Simulation summary

1. C₄H₁₂Cl₂CoN₂₀ in #104, under an applied pressure of 4 GPa: vdW-DF (remark: doubtful) m_h* (harmonic average over directions) 1.301 m₀
2. CsK₃H₄ (cesium potassium hydride) in #139: r2SCAN+D3(BJ) m_h* (harmonic average over directions) 0.912 m₀
3. Mg₂SbPO₆ in #63: GGA-PBEsol m_h* (harmonic average over directions) 2.371 m₀
4. NaRbTeSe in P3m1: MGGAC m_h* (harmonic average over directions) 1.159 m₀
5. MgZnGe2As4 in I-4: r²SCAN m_h* (harmonic average over directions) 0.137 m₀, maximum zone-centre vibrational frequency of the computational cell 311.0 1/cm, energy relative to the composition-weighted average of MgGeAs₂ and ZnGeAs₂ in their I4̄2d forms 11.90 meV atom⁻¹
6. Ca₂LiNaSbP in #6: GGA-PBEsol (remark: doubtful) m_h* (harmonic average over directions) 1.278 m₀
7. Al₅P₃As₂ in #5: LDA m_h* (harmonic average over directions) 0.304 m₀
8. orthorhombic I in Cmce: LDA m_h* (harmonic average over directions) 0.114 m₀
9. Au₂TlBiCl₆ (gold thallium bismuth chloride) in #148: r²SCAN (remark: doubtful: it relaxed to a cell whose proportions differ from the given one's by over 8%) m_h* (harmonic average over directions) 1.821 m₀, maximum zone-centre vibrational frequency of the computational cell 266.5 1/cm
10. SrZrN₂ (strontium zirconium nitride) in #122: LAK m_h* (harmonic average over directions) 1.242 m₀
11. TiSHI in #160: rVV10 m_h* (harmonic average over directions) 2.178 m₀, G_H 23.73 GPa, Young's modulus E in the Hill approximation 60.95 GPa, C11 143.3 GPa, C12 46.63 GPa
12. InGaS₃ (indium gallium sulfide) in #169, ε = -4.5% along [0001], all other strain components zero: GGA-PBEsol m_h* (harmonic average over directions) 0.927 m₀, strain energy per atom 10.07 meV atom⁻¹, tension-positive uniaxial stress -2.964 GPa